Calculated properties

Formula & Space group & Method & Remark & Result \\
\hline
Cu$_2$CdSiTeS$_3$ & Pmn2$_1$ & r2SCAN meta-GGA & - & unit cell volume 338.9 Å³; number of atoms in the cell 16 \\
Mo$_2$RuRh$_3$Si$_2$ & I4mm & MACE-MPA-0 (machine-learned potential) & - & conventional cell volume 218.8 Å³; number of formula units Z 2; volume per atom 13.68 Å³ \\
W$_2$TiVO$_8$ & Cmmm & HSE06 hybrid DFT & not the ground state & unit-cell volume 254.9 Å³; number of atoms in the cell 24 \\
TaNi$_6$Ga & P4/mmm & DFT (PBEsol) & - & unit-cell volume 91.39 Å³; number of atoms in the cell 8; volume per atom 11.42 Å³ \\